DFT results

When CuHg$_{2}$AlTe$_{4}$ (space group Pmn2$_{1}$, no. 31) is calculated with r²SCAN, the cell volume V is 498.7 Å³ and the number of formula units Z is 2.
We ran GGA-PBEsol on KLiNb2S6 (space group R32) and found that its volume of the conventional unit cell (hexagonal axes) is 615.3 Å³ and its number of formula units Z is 3.